Crystal; Symmetry; Theory; avg. mh* [mₑ]
GeSiAs₂; R3m, rhombohedral; r2SCAN+rVV10, without spin-orbit coupling, averaged at 300 K, over all directions; 0.27